Simulation summary

With r²SCAN, we obtain for the Mo(Bi) defect in BaBiLaNiO₆ (space group Cm) (on 1 of 4 sublattice sites) (remark: doubtful: the moment doesn't fit the electron count, so bands are partly filled on this k-mesh) a net spin magnetization integrated over the cell of 3.296 Bohr magnetons and a maximum local spin moment of 1.580 Bohr magnetons.

With r²SCAN, we obtain for the bismuth zirconium oxide BiZrO₄ (space group P1̄) (at a temperature of 600 K) a κL,a of 1.7 W m⁻¹ K⁻¹, a lattice thermal conductivity along the b axis of 1.6 W m⁻¹ K⁻¹ and a c-axis lattice thermal conductivity of 1.5 W m⁻¹ K⁻¹.

With r²SCAN, we obtain for the cerium silver sulfide Ce₂AgS₄ (space group Fdd2) a mean Bader basin volume V_Bader of Ag of 19.4 Å^3, a mean Bader basin volume V_Bader of Ce of 19.1 Å^3 and a mean Bader basin volume V_Bader of S of 26.6 Å^3.

With r²SCAN, we obtain for AsCa₄OSb (space group I4mm) (remark: without LO-TO splitting) a maximum zone-center phonon frequency (no LO-TO splitting) of 378 cm-1.

Calculations on the iron niobium sulfide FeNbS₅ (space group P2₁/m) with r2SCAN+rVV10 yield a dNN(S–S) of 2.06 Å, a closest Fe–S contact distance of 2.26 Å and a closest Nb–S contact distance of 2.49 Å.

With r²SCAN, we obtain for orthorhombic MgSiN2 (space group Pna21) a hole effective mass (harmonic mean over directions) of 1.405 mₑ and a median optical excitation energy of 9.880 eV.

With PET-OMat-S (machine-learned potential), we obtain for MnPd₅ intermetallic (space group P6̄2m) (under +2.25% shear between [11̄00] and [112̄0]) (remark: not the ground state) a frequency of the lowest Γ-point optical mode (negative values denote imaginary frequencies) of 94.96 cm-1.

Calculations on Zr diffusing interstitially in corundum Al₂O₃ (+4 charge state) with RPA+ on HSE06's orbitals (remark: 2 of the search's elastic bands or relaxations gave no result, which could hide a lower path; r2SCAN's value in the smaller cell, where this and the later corrections are taken, differs from the larger cell's by 0.26 eV; this method missed its lab check) yield a 3D migration barrier of 4.41 eV.

With evGW0@r2SCAN, we obtain for LiIn5S4Se4 (space group P-42m) (+1% uniaxial strain along [110]) a theoretical energy gap of 2.36 eV.

With r²SCAN, we obtain for Sc₂AuZn₂ intermetallic (space group I4mm) a maximum ρλ over the transport axes of 53.8 ×10⁻¹⁶ Ω m².

With HSE06, we obtain for the potassium nickel palladium bromide KNiPdBr₆ (space group C2) a highest Ni on-site moment magnitude within atom-centered spheres of 1.65 Bohr magnetons, a highest Pd on-site moment magnitude within atom-centered spheres of 0.51 Bohr magnetons and a highest Br on-site moment magnitude within atom-centered spheres of 0.18 Bohr magnetons.

With r2SCAN+D3(BJ), we obtain for Re2SSeTe2 (space group P3m1) a theoretical energy gap of 0.00 eV.